Formula; Symmetry; Theory; Remark; Result
W2Re2Se5Te3; P3m1; r²SCAN+D3(BJ); another spin order may be lower; total magnetic moment per formula unit 1.29 μB
OsC2O2I2; Pbca, orthorhombic; r2SCAN; -; total spin moment 0.00 μB per formula unit
Sc-Cu-Ga compound Sc3CuGa2; Cmcm, orthorhombic; r2SCAN; the magnetic order is undecided; magnetic moment per formula unit 0.00 μB
cesium potassium osmium oxide Cs2K3OsO6; C2/m, monoclinic; r2SCAN; -; magnetic moment per formula unit 0.00 μB